DFT results

DFT (r2SCAN) predicts that ScZrOs2 (Fm-3m, #225) has an optical transmission window width above the lowest-energy plasmon of 0.00 eV, a width of the energy window where the principal components of Re ε differ in sign of 0.00 eV, a chroma of 6, a L* colour parameter of 78, a red–green coordinate a* of -5 and a b* component in CIE L*a*b* color space of 2. DFT (r2SCAN) predicts that NaSrCa2Nb4O12 (Pmmn, #59) has an optical transmission window width above the lowest-energy plasmon of 2.56 eV, a width of the energy window where the principal components of Re ε differ in sign of 0.00 eV, a chroma of 58, a L* colour parameter of 31, a red–green coordinate a* of 57 and a b* component in CIE L*a*b* color space of 7.